According to r2SCAN+rVV10 and r2SCAN, ZnGa2Te3S (P1) has a Fröhlich polaron constant α of conduction electrons of 0.331, an electron polaron stabilization energy of 9.3 meV, a polaron-renormalized electron effective mass of 0.23 m_0, a hole Fröhlich coupling constant of 0.516 and an E_bind of the hole polaron of 14 meV. At the r2SCAN+SOC level, cubic ZrNi₄Rh intermetallic (F4̄3m, No. 216) shows a spin magnetisation of 0.29 T. In experiments on GaTe (C2/m), the surface ionisation energy is 4.95 eV. According to r2SCAN+rVV10, hexagonal gallium telluride (0001) (P6₃/mmc, No. 194) has a surface ionisation energy of 5.15 eV. At the r²SCAN level, Y3RhAg2 (Cmmm) shows a spectral width of the indefinite-permittivity range of 0.00 eV and an interband ε_2 averaged over 800–2500 nm of 19. According to r2SCAN+rVV10, triclinic C₁₁H₉FN₂O₂ (P1̄, No. 2) has an E above hull of 248 meV/atom, a cohesive energy E_c of 5.15 eV/atom and a mass density of 1.58 g/cc. At the GGA-PBEsol level, Ni3AgN (Pm-3m) (+3% biaxial strain in the (001) plane, other dimensions held) shows a DOS near E_F (about ±0.2 eV) of 1.037 states/eV per atom, a spin polarization near the Fermi level of -17.53 %, a max. atomic spin moment m_s of 0.206 μB, an E(ε) − E(0) of 27.04 meV/atom and a mean in-plane stress σ_∥ (positive = tensile) of 12.49 GPa. According to r2SCAN+rVV10, ZrO₂(100) [Pca2₁]/Bi₂Se₃(0001) [R3̄m] has a work per unit area to separate the interface into two free surfaces of 0.17 J/m^2, a minimum distance across the interface d_min of 2.95 Å and an interface dipole (ID) of 0.22 eV. According to r²SCAN, Ba2BiNbO6 (R-3) has an effective mass of electrons in the (001) plane of 0.64 m_0 and an effective mass of electrons along the crystallographic c axis of 0.61 m_0.